Computed values

r2SCAN+rVV10 gives Ag2CdGeTeSe3 (space group Cm) a bulk modulus of 47 GPa.
r²SCAN predicts that MgRhAl4 (space group Pmma) has a bulk modulus of 94 GPa.